- CsCrS2O8 (space group P-3): OFR2 total magnetic moment 3.0 μB/formula unit
- Al2VO5 (space group Cmcm): r2SCAN+U+rVV10 (remark: the magnetic order is undecided) M_tot per f.u. 1.00 Bohr magnetons
- LuTiSb (space group I4/mmm): r²SCAN net moment per formula unit 0.00 μB
- Na2CuTiO4 (space group P-1): r2SCAN+U (remark: the magnetic order is undecided) net moment per formula unit 1.00 μB
- TaMoSe4 (space group P-6m2): r2SCAN+rVV10 magnetic moment 0.73 μB/formula unit
- NpCo2Ge2 (space group I4/mmm): r²SCAN total spin moment 0.00 μB per formula unit
- VPt3Se6Te2 (space group P3m1): HSE06+D3(BJ) (remark: another spin order may be lower) total spin moment 1.50 μB per formula unit
- Ca5Mn4CO13 (space group Pm): r²SCAN (remark: another spin order may be lower) total magnetization 16.01 μB per formula unit
- Co2NiPt (space group P4/mmm): r²SCAN magnetic moment per formula unit 5.14 μB
- Fe2CrMoO8 (space group C2/m): PBE+U (remark: another spin order may be lower) magnetic moment per formula unit 8.00 μB
- AlFe (space group Pm-3m): r²SCAN (remark: doubtful: it relaxed to a cell whose proportions differ from the given one's by over 8%; other calculations of this phase find no net moment) net moment per formula unit 1.94 μB
- CoPd2Zn (space group P4mm): r²SCAN (remark: another spin order may be lower) total spin moment 1.94 μB per formula unit